Computed values

Calculations on Cs4 Pb3 Sb4 Sn1 [P3m1] with DFT (PBEsol) yield an electron band mass of 0.21 m₀. Calculations on F6 Nb1 Sn1 [C2/m] with r2SCAN meta-GGA yield an electron band mass of 4.60 m₀. Calculations on SiC [P3m1] (+2% biaxial strain in the (11-20) plane) with DFT (PBEsol) yield an electron band mass of 0.35 m₀. As measured, unstrained SiC (α, wurtzite, P63mc) has an electron mass of 0.6 m_e. With mBJ, we obtain for C2 N4 Si1 [Pn3̄m] (+3% (001) biaxial strain, out-of-plane dimension fixed) an electron band mass of 1.31 m₀.